* NiGaF6 [R-3, No. 148]: DFT-r2SCAN net magnetic moment 0.0 μB/atom
* CaCrCuAs2 [I-4m2, No. 119]: DFT-r2SCAN volume 19 Å³/atom
* LiTlMoBr6 [P-3, No. 147]: DFT-HSE06 sizes of the largest moments within atomic spheres (Mo) 2.14 μB
* 3R-MoSe2 [R3m], electrons: PBEsol on HSE06 bands with spin–orbit coupling (remark: The mobility isn't shown to be converged with the carriers' mesh of wavevectors; The power factor isn't converged with the carriers' mesh of wavevectors) effective density of states at 300 K 4.2 ×10¹⁹ per cm³, modelled Seebeck coefficient at 1e18 per cm3 at 300 K -460 μV/K, modelled highest power factor at 300 K 39 μW/(cm K²), electronic permittivity 12.0, static permittivity 12.4, highest phonon energy 43 meV
* FeNi2 [C2/m, No. 12]: DFT-r2SCAN elastic constant (C11) 265 GPa, elastic constant (C12) 160 GPa, elastic constant (C13) 167 GPa, elastic constant (C22) 331 GPa, elastic constant (C23) 94.2 GPa, elastic constant (C33) 364 GPa
* zircon-type gadolinium orthovanadate: HSE06+BSE (remark: doubtful) binding energy of the lowest direct exciton 1.335 eV, refractive index at 589 nm with excitons 2.146
* AgMgCrCl6 [P-31c, No. 163]: r2SCAN+U field gradient Vzz (Ag) -1.65 ×10²¹ V/m², field gradient's asymmetry (Ag) 0.00, field gradient Vzz (Mg) 0.24 ×10²¹ V/m², field gradient's asymmetry (Mg) 0.00, quadrupole coupling size (Mg) 1.17 MHz, highest NQR line (Mg) 0.351 MHz
* AgMg2WO6 [P2_1/c, No. 14]: DFT-r2SCAN field gradient Vzz (W) 22.7 ×10²¹ V/m², field gradient's asymmetry (W) 0.54
* InAl3Sb2P2 [P3m1, No. 156], uniaxially strained by +1% along [1-100]: PET-MAD-S 1.6 (machine-learned potential) energy relative to the unstrained cell 0.648 meV/atom, uniaxial stress, positive in tension 0.811 GPa
* C22H19NOSe [P1, No. 1]: r2SCAN+rVV10 shifted to the HSE06 gap refractive index at 589 nm (nearly perpendicular to the bc plane) 1.85, refractive index at 589 nm (at 50° from b) 1.92, refractive index at 589 nm (at 37° from c) 2.00
* K2HgO2 [I4/mmm, No. 139]: DFT-HSE06 net magnetic moment 0.0 μB/atom
* LaScAu [P4/nmm, No. 129]: DFT-r2SCAN plasma frequency 3.59 eV, rms Fermi velocity 3.88 ×10⁵ m/s, resistivity times mean free path 15.6 ×10⁻¹⁶ Ω m², lowest plasma frequency 3.11 eV, highest plasma frequency 4.41 eV, resistivity times mean free path along best axis 11.5 ×10⁻¹⁶ Ω m²